Simulation summary

Task: estimate the r²SCAN+rVV10 result for NiIr₂Si₂ (nickel iridium silicide) (#164).
Answer: V/N 13 Å³/atom